DFT results

At the r2SCAN+SOC level, CB electrons in Ge2P2S6 (space group Pc, No. 7) shows a Seebeck coefficient at 600 K and a carrier concentration of 1e+18 cm⁻³ of -621 μV K⁻¹, a Seebeck coefficient at 600 K and a carrier concentration of 1e+19 cm⁻³ of -423 μV K⁻¹, a Seebeck coefficient at 600 K and a carrier concentration of 1e+20 cm⁻³ of -230 μV K⁻¹ and a Seebeck coefficient at 600 K and a carrier concentration of 1e+21 cm⁻³ of -70 μV K⁻¹.

At the r2SCAN+SOC level, CB electrons in Bi2O2S (bismuth oxysulphide) (space group I4/mmm, No. 139) (remark: The undoped crystal's own electrons and holes change the coefficient by 10 μV/K or more up to 10¹⁸ per cm³ at 900 K, and the second set's often at heavier doping and lower temperature too. Those values hang on the gap, and on giving electrons and holes the same relaxation time. r2SCAN usually makes a gap too narrow. HSE06 gives these bands a gap of 1.27 eV) shows a Seebeck coefficient at 600 K and a carrier concentration of 1e+18 cm⁻³ of -405 μV K⁻¹, a Seebeck coefficient at 600 K and a carrier concentration of 1e+19 cm⁻³ of -217 μV K⁻¹ and a Seebeck coefficient at 600 K and a carrier concentration of 1e+20 cm⁻³ of -90 μV K⁻¹.